Computed values

[r2SCAN] Mg2KCsF6 (P4/mmm): net magnetic moment = 0.00 μB/formula unit
[HSE06] InSc3S6 (R3): magnetic moment = 0.00 μB/formula unit
[LDA] SnAgFeSb (Pmn2_1) (remark: another spin order may be lower): magnetic moment per formula unit = 2.0 μB
[r2SCAN] LuGd7O12 (I2_12_12_1): magnetic moment = 7.0 μB per formula unit
[r2SCAN+rVV10] Al2TlPS6 (I4/mcm): net magnetic moment = 0.00 μB/formula unit
[r2SCAN] Sn2AuPtLa (P2_1/m): magnetic moment = 0.00 μB per formula unit
[r2SCAN] FeAg3F8 (P1): total spin moment per formula unit = 0.00 μB
[r2SCAN] BaCs3I5 (R-3c): magnetic moment per formula unit = 0.00 μB